First-principles data

crystal  symmetry  system  method  adsorption energy of CO on a metal or metalloid ion [eV]
Cu2NiTi3O8  P4332  (100) surface, on: cation, u: Ti 6  r2SCAN+U with 6 eV on Ti  -0.91